DFT-r2SCAN predicts that Ag5Al intermetallic (#189) has a real part of the dielectric function at 633 nm of -23 and an Im(ε) at 633 nm of 7.9.
vdW-DF3-opt1 predicts that La6Cu2SiGeSe14 (#143) has a mh* (harmonic average over directions) of 0.791 mₑ and a ΔE_mix vs. P63 La3CuSiSe7 and P63 La3CuGeSe7 of 0.147 meV per atom.
DFT-r2SCAN gives Ta3MnRh4 (I4/mmm) a calculated band-gap energy of 0.00 eV.
DFT-HSE06 gives C at the O position in barium digermanate (BaGe2O5) (#64) (site 8f at 0 0.17 0.4) a transition level ε(2+/4+) measured from the VBM of 2.30 eV and a transition level ε(2+/4+) measured down from the CBM of 1.61 eV.
r2SCAN+rVV10 predicts that Cs2K3CuSb2 (cesium potassium copper antimonide) (#166) has an occupation n_5p per Cs atom of 6.0, an occupied Cs 5p band center relative to the valence band maximum of -9.75 eV, an occupation n_3p per K atom of 6.0, an occupied K 3p band center relative to the valence band maximum of -14.91 eV, an occupation n_3d per Cu atom of 9.9 and an occupied Cu 3d band center relative to the valence band maximum of -1.84 eV.
DFT-PBEsol predicts that the (110) surface plane of CaMgGa2 intermetallic (#225) (12.2 Å film) has a work function of 3.62 eV.
r2SCAN+rVV10 with HSE06 band edges predicts that B vacancy in r-BS (R-3m) (in the growth that favours it most) (remark: further charges may be stable) has a formation energy with the Fermi level at midgap of 1.25 eV.
DFT-r2SCAN gives L12 Cu3Al (#221) an average Bader charge of Cu of -0.54 e and an average Bader charge of Al of 1.61 e.